Computed values

[r2SCAN] monoclinic Ba2Ag2In (C2/m, No. 12): unscreened intraband plasma energy = 2.51 eV, lowest bare plasma energy over all polarisations = 1.87 eV, energy of the lowest plasmon mode = 7.51 eV, quasi-static Q_LSPR (−ε1/ε2) at 633 nm = 0.33, percentage of solar radiation absorbed by an opaque slab = 42 %, visible light transmittance of a 10 nm film = 34 %
[r2SCAN+rVV10] formic acid (CH2O2): dE_g/dP = -21.7 meV/GPa, computed band gap volume deformation potential = 0.29 eV, computed dE_g^dir/d ln V = -0.29 eV, bulk modulus −V(∂P/∂V) = 13.3 GPa
[r2SCAN] ZrRuAs (P-62m), (10-10) surface, ending in half a plane of Ru over As and, on the other side, ending in half a plane of Ru over ZrRuAs: surface energy averaged over both terminations = 1.90 J/m2, directionally averaged mean tensile surface stress f = 3.3 N/m
[r2SCAN+rVV10] P6_3/mmc NiAs (10-11)/P4/mmm MnPd (110) stack: work of separation = 2.86 J/m2, minimum distance across the interface d_min = 2.47 Å, contact potential difference Φ(NiAs) − Φ(MnPd) = 0.56 eV
[r2SCAN] trigonal BaYPd2P2 (P-3m1, No. 164): interband imaginary permittivity ε″ at 3 eV = 4.9, interband imaginary permittivity ε″ at 5 eV = 6.2
[r2SCAN+rVV10 with HSE06 band edges] P-31m PbSb2O6 (11-20)/R-3c Al2O3 (01-12) junction, coincidence cell 2: valence band offset Ev(PbSb2O6) − Ev(Al2O3) = 0.935 eV, conduction band offset Ec(PbSb2O6) − Ec(Al2O3) = -4.05 eV
[HSE06] monoclinic cobalt metagermanate (C2/c, No. 15): optical permittivity ε_opt = 3.67, index of refraction = 1.92, birefringence Δn = 0.053, sub-bandgap reflectance = 0.099, electronic polarisability = 6.23 Å³ per formula unit
[r2SCAN] hexagonal La5RuSn3 (P6_3/mcm, No. 193), Ru-99 Mossbauer data: Ru Mössbauer shift δ (w.r.t. Ru metal) = 0.43 mm/s, quadrupole coupling eQV_zz at the Ru site = -0.07 mm/s, electric field gradient Vzz at Ru = -0.88 ×10²¹ V/m², electric field gradient asymmetry η at the ruthenium nucleus = 0.00